Calculated properties

r²SCAN gives RbHoO$_2$ (space group R$\bar{3}$m, No. 166) an average second-order on-site IFC of Rb atoms of 55 N/m, an average second-order on-site IFC of Ho atoms of 231 N/m and an average second-order on-site IFC of O atoms of 130 N/m.
r²SCAN predicts that YMgO(BO3) (space group Pnma) has an average second-order on-site IFC of Y atoms of 291 N/m, an average second-order on-site IFC of Mg atoms of 137 N/m, an average second-order on-site IFC of B atoms of 600 N/m and an average second-order on-site IFC of O atoms of 283 N/m.
r²SCAN gives Sr$_4$Mg$_6$F$_{19}$ (space group I23, No. 197) an average second-order on-site IFC of Sr atoms of 66 N/m, an average second-order on-site IFC of Mg atoms of 206 N/m and an average second-order on-site IFC of F atoms of 95 N/m.
r²SCAN predicts that DyNi4Cd (space group F-43m) has an average second-order on-site IFC of Dy atoms of 150 N/m, an average second-order on-site IFC of Ni atoms of 127 N/m and an average second-order on-site IFC of Cd atoms of 101 N/m.
r2SCAN+rVV10 gives Ba$_3$Al$_2$S$_6$ (space group C2/c, No. 15) an average second-order on-site IFC of Ba atoms of 68 N/m, an average second-order on-site IFC of Al atoms of 215 N/m and an average second-order on-site IFC of S atoms of 116 N/m.
r2SCAN+U predicts that SrCrF$_4$ (space group I4/mcm, No. 140) has an average second-order on-site IFC of Sr atoms of 139 N/m, an average second-order on-site IFC of Cr atoms of 251 N/m and an average second-order on-site IFC of F atoms of 100 N/m.
r2SCAN+rVV10 predicts that ordered Sn$_{0.5}$Ge$_{0.5}$Se (space group Pmc2$_1$, No. 26) has an average second-order on-site IFC of Sn atoms of 72 N/m, an average second-order on-site IFC of Ge atoms of 87 N/m and an average second-order on-site IFC of Se atoms of 90 N/m.
r²SCAN predicts that TiRuRhGa (space group F-43m) has an average second-order on-site IFC of Ti atoms of 183 N/m, an average second-order on-site IFC of Ru atoms of 225 N/m, an average second-order on-site IFC of Rh atoms of 206 N/m and an average second-order on-site IFC of Ga atoms of 158 N/m.